Computed values

r²SCAN predicts that As2MoO9Rb2 [P-1] has a nearest neighbours (As–O) of 1.64 Å, a nearest neighbours (Mo–O) of 1.71 Å and a nearest neighbours (Rb–O) of 2.80 Å.
r²SCAN gives CuMg2TeO6 [P1] a net moment of 0.00 μB/atom.
r²SCAN gives Al4CdPd5 [P4/mmm] a colour CIELAB (L*) of 82, a colour CIELAB (a*) of 6, a colour CIELAB (b*) of 41 and a colour CIELAB (C*) of 41.
r²SCAN predicts that KAuSe [Cmcm] has a computed smallest direct gap of 2.473 eV.
r²SCAN predicts that KLiPuS3 [Cmcm] has an electrons per atom (filled shells, K 3p) of 6.0, a band centre from the valence band top (filled shells, K 3p) of -13.25 eV, an electrons per atom (filled shells, Pu 6d) of 2.4, an electrons per atom (filled shells, Pu 5f) of 5.0, a band centre from the valence band top (filled shells, Pu 5f) of -1.38 eV and an electrons per atom (filled shells, S 3p) of 4.7.
HISS predicts that ordered MgSe0.4Te0.6 [I-4m2] has a lowest optical phonon at the zone centre (negative if imaginary) of 42.97 cm⁻¹.
r2SCAN+U predicts that Bi25FeO39 [P1] has a field gradient Vzz (Fe) of -2.14 ×10²¹ V/m² and a field gradient's asymmetry (Fe) of 0.42.
r2SCAN + spin-orbit coupling gives holes in KNaSe [Pnma] a Seebeck coefficient at 300 K (doping 1e+18 per cm³) of 599 μV/K, a Seebeck coefficient at 300 K (doping 1e+19 per cm³) of 402 μV/K, a Seebeck coefficient at 300 K (doping 1e+20 per cm³) of 222 μV/K and a Seebeck coefficient at 300 K (doping 1e+21 per cm³) of 81 μV/K.
rev-vdW-DF2 gives CdClI [P-1] (Cm order with 58% unlike pairs) a volume of 31.6 Å³/atom.
SOGGA predicts that BaNiO4Sr2 [C2/c] has a net moment of 0.25 μB/atom.
r²SCAN gives a dilute Sb solute in tetragonal WSi2 [I4/mmm] (remark: it replaces Si; with a chemical potential of -0.46 eV for the replaced atom) a heat of solution from its element of 2.30 eV.
HSE06 predicts that GaO6PdTe [C2/c] has a sizes of the largest moments within atomic spheres (Pd) of 0.64 μB.
r²SCAN gives SrPtGa [Pnma] a mean Bader charge (Sr) of 1.35 e, a mean Bader charge (Pt) of -1.51 e and a mean Bader charge (Ga) of 0.17 e.
r2SCAN+U predicts that CuFeCrO4 [P4122] has a nearest neighbours (Cu–O) of 1.95 Å, a nearest neighbours (Cr–O) of 1.98 Å and a nearest neighbours (Fe–O) of 2.01 Å.
vdW-DF2 gives ordered GeSe0.5Te0.5 [Pm] (remark: doubtful: it includes the strain energy of another functional's geometry) an energy relative to the R3m order with 40% unlike pairs of -5.607 meV/atom.
r2SCAN with HSE06 band edges gives interstitial Li in orthorhombic lithium hexafluoroaluminate (in the growth environment that most promotes this defect) (remark: further charges may be stable) a formation energy with Fermi level in mid gap of -1.03 eV.